DFT results

| formula | space group | functional | remark | energy of mixing ΔE_mix (reference states: Cd4SSe2Te and Zn4SSe2Te, both in space group Amm2) [meV/atom] |
|---|---|---|---|---|
| CdZn3SSe2Te | Pm, #6 | SCAN | doubtful: it includes the strain energy of another functional's geometry | 20.31 |